Crystal	Symmetry	Functional	Result
NaMoO2(AsO4)	Pca21	DFT-r2SCAN	energy above hull (E_hull) 0.0 meV atom⁻¹; atomisation energy per atom 4.80 eV/atom; theoretical density 3.85 g/cm³
C11H13N5	P-1	r2SCAN+rVV10	energy above hull (E_hull) 290 meV atom⁻¹; atomisation energy per atom 4.73 eV/atom; theoretical density 1.32 g/cm³
Mo3(PO4)4	P21/c	r2SCAN+U	energy above hull (E_hull) 52 meV atom⁻¹; theoretical density 3.66 g/cm³
La4Pt2Bi	Cmcm	DFT-r2SCAN	energy above hull (E_hull) 33 meV atom⁻¹; atomisation energy per atom 5.30 eV/atom; theoretical density 8.50 g/cm³; ΔEf with SOC -1.079 eV/atom
ZrNbO4F	P2221	DFT-r2SCAN	energy above hull (E_hull) 37 meV atom⁻¹; atomisation energy per atom 6.82 eV/atom; theoretical density 4.75 g/cm³
CeI3Br	Cmcm	r2SCAN+rVV10	energy above hull (E_hull) 141 meV atom⁻¹; atomisation energy per atom 3.37 eV/atom; theoretical density 4.61 g/cm³; ΔEf with SOC -1.331 eV/atom
IrSiTe	P21/c	DFT-r2SCAN	energy above hull (E_hull) 0.0 meV atom⁻¹; atomisation energy per atom 5.24 eV/atom; theoretical density 9.90 g/cm³; ΔEf with SOC -0.528 eV/atom
CaSnCl4	C2/m	r2SCAN+rVV10	energy above hull (E_hull) 62 meV atom⁻¹; atomisation energy per atom 3.77 eV/atom; theoretical density 2.91 g/cm³; ΔEf with SOC -1.945 eV/atom
Cs2La2HfSe6	C2/m	r2SCAN+rVV10	energy above hull (E_hull) 39 meV atom⁻¹; atomisation energy per atom 4.91 eV/atom; theoretical density 5.07 g/cm³; ΔEf with SOC -1.920 eV/atom
HgSnCl2	R-3m	r2SCAN+rVV10	energy above hull (E_hull) 173 meV atom⁻¹; atomisation energy per atom 2.45 eV/atom; theoretical density 4.99 g/cm³; ΔEf with SOC -0.709 eV/atom
Ca2GdSbO6	Pc	DFT-r2SCAN	energy above hull (E_hull) 0.0 meV atom⁻¹; atomisation energy per atom 5.68 eV/atom; theoretical density 5.74 g/cm³; ΔEf with SOC -2.902 eV/atom
Na2CaI2Br2	C2/m	r2SCAN+rVV10	energy above hull (E_hull) 57 meV atom⁻¹; atomisation energy per atom 3.25 eV/atom; theoretical density 3.61 g/cm³; ΔEf with SOC -1.759 eV/atom
BPI3Br3	Pnma	r2SCAN+rVV10	energy above hull (E_hull) 0.0 meV atom⁻¹; atomisation energy per atom 2.68 eV/atom; theoretical density 4.14 g/cm³; ΔEf with SOC -0.349 eV/atom
Tl2CuI2F2	P-1	r2SCAN+rVV10	energy above hull (E_hull) 24 meV atom⁻¹; atomisation energy per atom 3.13 eV/atom; theoretical density 7.07 g/cm³; ΔEf with SOC -1.144 eV/atom
YCdInCl6	P-31c	r2SCAN+rVV10	energy above hull (E_hull) 37 meV atom⁻¹; atomisation energy per atom 3.67 eV/atom; theoretical density 3.25 g/cm³
Li2SbAsS4	Imma	DFT-r2SCAN	energy above hull (E_hull) 93 meV atom⁻¹; atomisation energy per atom 3.20 eV/atom; theoretical density 3.67 g/cm³; ΔEf with SOC -0.648 eV/atom